Calculated properties

When KMnCr2Te3 [Pm] is calculated with PBE, the net magnetic moment is 0.00 μB/formula unit.
When tetragonal Ga1 Mn1 Ni2 [I4/mmm, no. 139] is calculated with PBE, the net magnetic moment is 4.11 μB per formula unit.
When A15 Ta3Sn is calculated with PBEsol, the magnetic moment is 0.00 μB/formula unit.
When rhombohedral Hf6 Lu7 N14 Sc1 [R-3, no. 148] is calculated with PBEsol, the total magnetic moment is 0.00 μB per formula unit.